DFT results

arsenolite (As4O6), O-site F by the study of a defect in HSE06 (with r²SCAN+rVV10's lattice and size correction) => defect acceptor ionization energy EA − EV calculated with HSE06 3.13 eV, deepest defect transition level measured from the nearer of the VBM and CBM (HSE06) 2.30 eV, dopant donor ionisation energy from the conduction-band edge calculated with HSE06 2.30 eV